DFT results

## K₃VO₄ (No. 121)
G0W0@HSE06 results
minimum direct energy gap E_g from HSE06-based G₀W₀: 6.96 eV
minimum direct gap minus fundamental gap (G0W0 on HSE06): 0.23 eV

## CaRhP (No. 194)
r2SCAN+rVV10 results
density: 5.00 g/cm3
decomposition energy (negative if stable): 78 meV/atom
energy of cohesion: 4.92 eV atom⁻¹
DOS(E_F): 0.67 per eV per atom

## HfZrO₂Se₂ (No. 160)
r2SCAN meta-GGA results
ΔH_f: -2.60 eV atom⁻¹

## TiAgAl₂ (No. 187)
DFT (PBEsol) results
remark: without LO-TO splitting
highest optical phonon frequency at Γ: 330 cm^-1

## PbSrSn2O6 (P-6m2), at 1.5 GPa
HSE06@PBE results
calculated band-gap energy: 4.09 eV

## TiNbC₂ (No. 194)
r2SCAN meta-GGA results
density: 6.31 g/cm3
energy of cohesion: 7.34 eV atom⁻¹
DOS(E_F): 0.36 per eV per atom

## RbPF6 (R-3)
DFT (PBE) results
ΔH_f: -2.78 eV atom⁻¹

## LaFe2P2 (I4/mmm)
DFT (PBEsol) results
ΔH_f: -1.09 eV atom⁻¹